Simulation summary

compound  space group  system  method  result
CsPrS2  No. 166  300 K  r2SCAN+rVV10  lattice thermal conductivity within one 100 nm grain (a) 2.9 W/(m K); lattice thermal conductivity within one 100 nm grain (b) 2.9 W/(m K); lattice thermal conductivity within one 100 nm grain (c) 1.6 W/(m K)
Ag2MgSnS4  No. 82  300 K  r2SCAN  lattice thermal conductivity within one 100 nm grain (a) 0.60 W/(m K); lattice thermal conductivity within one 100 nm grain (b) 0.60 W/(m K); lattice thermal conductivity within one 100 nm grain (c) 0.54 W/(m K)
CdGeAsP  No. 9  300 K  r2SCAN  lattice thermal conductivity within one 100 nm grain (a) 3.4 W/(m K); lattice thermal conductivity within one 100 nm grain (b) 3.1 W/(m K); lattice thermal conductivity within one 100 nm grain (c) 3.1 W/(m K)
MgZnSe2  Pmn21  at 300 K  r2SCAN+rVV10  lattice thermal conductivity within one 100 nm grain (a) 7.5 W/(m K); lattice thermal conductivity within one 100 nm grain (b) 5.6 W/(m K); lattice thermal conductivity within one 100 nm grain (c) 5.7 W/(m K)
MnGa2SeS3  No. 1  300 K  r2SCAN  lattice thermal conductivity within one 100 nm grain (a) 3.6 W/(m K); lattice thermal conductivity within one 100 nm grain (b) 3.8 W/(m K); lattice thermal conductivity within one 100 nm grain (c) 4.9 W/(m K)
La2CoAlO6  R-3  at 300 K  r2SCAN+U  lattice thermal conductivity within one 100 nm grain (a) 4.3 W/(m K); lattice thermal conductivity within one 100 nm grain (b) 4.3 W/(m K); lattice thermal conductivity within one 100 nm grain (c) 5.7 W/(m K)
Gd2VO4(AsO4)  No. 119  600 K  r2SCAN  lattice thermal conductivity within one 100 nm grain (a) 3.0 W/(m K); lattice thermal conductivity within one 100 nm grain (b) 3.0 W/(m K); lattice thermal conductivity within one 100 nm grain (c) 3.8 W/(m K)
Ca4Se3S  No. 123  600 K  r2SCAN+rVV10  lattice thermal conductivity within one 100 nm grain (a) 4.6 W/(m K); lattice thermal conductivity within one 100 nm grain (b) 4.6 W/(m K); lattice thermal conductivity within one 100 nm grain (c) 3.1 W/(m K)
RbZn(HSeO3)2Cl  No. 13  300 K  r2SCAN  lattice thermal conductivity within one 100 nm grain (a) 1.1 W/(m K); lattice thermal conductivity within one 100 nm grain (c) 1.4 W/(m K)
MoO(PO4)  P4/n  at 300 K  r2SCAN+U+rVV10  lattice thermal conductivity within one 100 nm grain (a) 8.1 W/(m K); lattice thermal conductivity within one 100 nm grain (b) 8.1 W/(m K); lattice thermal conductivity within one 100 nm grain (c) 3.7 W/(m K)
Ho2Cu(SO4)2(TeO3)2  No. 2  300 K  r2SCAN  lattice thermal conductivity within one 100 nm grain (a) 2.2 W/(m K); lattice thermal conductivity within one 100 nm grain (b) 1.4 W/(m K); lattice thermal conductivity within one 100 nm grain (c) 1.5 W/(m K)
SrPb2O2Se  No. 11  300 K  r2SCAN  lattice thermal conductivity within one 100 nm grain (a) 0.62 W/(m K); lattice thermal conductivity within one 100 nm grain (b) 1.9 W/(m K); lattice thermal conductivity within one 100 nm grain (c) 0.72 W/(m K)
Sr4AlRuO8  No. 65  600 K  r2SCAN  lattice thermal conductivity within one 100 nm grain (a) 3.0 W/(m K); lattice thermal conductivity within one 100 nm grain (b) 2.5 W/(m K); lattice thermal conductivity within one 100 nm grain (c) 3.0 W/(m K)
Cu3TaTe3S  No. 160  300 K  r2SCAN+rVV10  lattice thermal conductivity within one 100 nm grain (a) 2.7 W/(m K); lattice thermal conductivity within one 100 nm grain (b) 2.7 W/(m K); lattice thermal conductivity within one 100 nm grain (c) 2.6 W/(m K)
spodiosite-type Ca2(AsO4)Cl  -  300 K  r2SCAN  lattice thermal conductivity within one 100 nm grain (a) 1.6 W/(m K); lattice thermal conductivity within one 100 nm grain (b) 2.8 W/(m K); lattice thermal conductivity within one 100 nm grain (c) 1.7 W/(m K)
CeSI  No. 61  600 K  r2SCAN+rVV10  lattice thermal conductivity within one 100 nm grain (a) 0.76 W/(m K); lattice thermal conductivity within one 100 nm grain (b) 0.42 W/(m K); lattice thermal conductivity within one 100 nm grain (c) 0.81 W/(m K)
YbAsO4  No. 141  300 K  r2SCAN  lattice thermal conductivity within one 100 nm grain (a) 5.4 W/(m K); lattice thermal conductivity within one 100 nm grain (b) 5.4 W/(m K); lattice thermal conductivity within one 100 nm grain (c) 6.8 W/(m K)